Calculated properties

formula, symmetry, method, remark, result
rhombohedral YHg2Te4, #166, r2SCAN+rVV10, -, "volume of the conventional unit cell (hexagonal axes, Z = 3) 730.4 Å³"
2H-CrS2, #194, HSE06+D3, -, volume of the conventional unit cell (Z = 2) 96.20 Å³; volume per atom 16.03 Å³
hexagonal Ti6PtAs2, #189, PBEsol, -, volume of the conventional unit cell 143.0 Å³; number of formula units Z 1; volume per atom 15.89 Å³
orthorhombic La2Ag3AuSi4, #21, r2SCAN+SOC, -, volume of the conventional unit cell 393.0 Å³; number of atoms in the cell 20
orthorhombic YCu2, #74, BEEF-vdW, -, volume of the conventional unit cell (Z = 4) 221.5 Å³
orthorhombic Pr3OsSi, #69, r2SCAN, -, volume of the conventional unit cell 1042 Å³; number of atoms in the cell 40
rhombohedral Na2TiTeO6, #146, r2SCAN, -, "volume of the conventional unit cell (hexagonal axes, Z = 3) 370.8 Å³"
orthorhombic Nb3C, #59, r2SCAN, -, volume of the conventional unit cell (8 atoms) 122.3 Å³
tetragonal Ni5Zn2Si, #139, r2SCAN, -, volume of the conventional unit cell (16 atoms) 176.3 Å³
CsCl-type TiRh, -, LDA, -, volume of the conventional unit cell 28.33 Å³; number of formula units Z 1
orthorhombic MnCoRhSn, #47, r2SCAN, doubtful: it relaxed to a cell whose proportions differ from the given one's by over 8%, volume of the conventional unit cell (4 atoms) 58.42 Å³
cubic NbMnNiGa, #216, LDA, -, volume of the conventional unit cell 201.2 Å³; number of atoms in the cell 16
rhombohedral Ni, #166, SevenNet-l3i5 (machine-learned potential), -, volume of the conventional unit cell (hexagonal axes) 97.43 Å³; number of atoms in the cell 9; volume per atom 10.83 Å³
trigonal CsRbHf4Zr4N10, #164, r2SCAN, -, volume of the conventional unit cell 731.2 Å³; number of formula units Z 2; volume per atom 18.28 Å³
β-Al2TiO5, Cmcm, MACE-MPA-0 (machine-learned potential), -, volume of the conventional unit cell (32 atoms) 335.6 Å³
cubic TiCu2Zn, #216, WC, -, volume of the conventional unit cell 207.1 Å³; number of atoms in the cell 16; volume per atom 12.95 Å³
triclinic NH4CuWSe4, #1, r2SCAN+rVV10, -, volume of the conventional unit cell 190.3 Å³; number of atoms in the cell 11
monoclinic Ge3Te2Se, #12, r2SCAN+rVV10, -, volume of the conventional unit cell 593.8 Å³; number of atoms in the cell 24
trigonal Hf4Cr2BN, #164, PBE, -, volume of the conventional unit cell 126.4 Å³; number of atoms in the cell 8
T2-phase NaNbO3, -, SevenNet-0 (machine-learned potential), -, volume of the conventional unit cell 124.6 Å³; number of formula units Z 2
YSc2In2N5, I4mm, vdW-DF-C09, -, volume of the conventional unit cell (Z = 2) 252.7 Å³
marcasite-type RuAs2, #58, PBEsol, -, volume of the conventional unit cell 99.43 Å³; number of formula units Z 2; volume per atom 16.57 Å³
A15 Nb3Rh, -, r2SCAN+SOC, -, volume of the conventional unit cell (8 atoms) 136.4 Å³
Zn2AgInTe4, I-42m, r2SCAN, -, volume of the conventional unit cell (Z = 2) 499.6 Å³; volume per atom 31.23 Å³